First-principles data

FrInPb (space group P4/nmm); DFT (r2SCAN); colour CIELAB (L*): 74; colour CIELAB (a*): -1; colour CIELAB (b*): 0.00; colour CIELAB (C*): 1
Y3InGa3 (space group C2/m); DFT (r2SCAN); energy above hull: 53 meV/atom; cohesive energy: 4.03 eV/atom; density: 6.00 g/cm³
Ba2Cu3Ge5 (space group Ibam); DFT (r2SCAN); colour CIELAB (L*): 77; colour CIELAB (a*): 1; colour CIELAB (b*): 2; colour CIELAB (C*): 2
AgSn2Te3 (space group Immm), +3% uniaxial strain along [010]; DFT (r2SCAN); lowest optical phonon at the zone centre (negative if imaginary): -41.25 cm⁻¹